Calculated properties

Ca3SeO6 [R-3] by HSE06 → conduction-band effective mass 0.60 m0
CoPt2Cu2 [P-3m1, no. 164], uniaxial strain ∥ [0001]: -1.2% by EAM (force field) → mean atomic volume 12.5 Å³ per atom
SrLa4Cr5O15 [C2/m, no. 12] by HSE06 → maximum absolute site-projected moment within Cr spheres 2.33 Bohr magnetons
BeAl2SiN4 [I-42m, no. 121] by r2SCAN's harmonic phonons → ΔEg(ZPR) at fixed lattice constants with r²SCAN phonons -395 meV, ΔEg(300 K) at fixed lattice parameters with r2SCAN phonons -432 meV
ordered CuAlTe1.5Se0.5 [C2, no. 5], neutral vacancy on the Se sublattice (V_Se), Se-rich limit by r2SCAN+rVV10 → E_f 3.47 eV
BaBi2O5 [Cmcm, no. 63] by r2SCAN with spin–orbit coupling (remark: The undoped crystal's own electrons and holes change the coefficient by 10 μV/K or more up to 10²⁰ per cm³ at 300 K, up to 10²¹ at 600 K and up to 10²¹ at 900 K, and the second set's often at heavier doping and lower temperature too. Those values, of which some even have their sign reversed, hang on the overlap, and on giving electrons and holes the same relaxation time. r2SCAN can close a real gap. HSE06 gives these bands no gap) → electrical conductivity per relaxation time σ/τ of the undoped material at 300 K 6.5 ×10¹⁸ per Ω m s, electrical conductivity per relaxation time σ/τ of the undoped material at 600 K 12 ×10¹⁸ per Ω m s, electrical conductivity per relaxation time σ/τ of the undoped material at 900 K 18 ×10¹⁸ per Ω m s
Gd(SO3)F [P21/m] by r2SCAN → magnetic moment per atom 1.17 Bohr magnetons per atom
RhPd6Pt5 [Immm] by r2SCAN → (ρλ)_max (worst transport axis) 7.20 ×10⁻¹⁶ Ω m², charge-current spin polarization Pj 15 %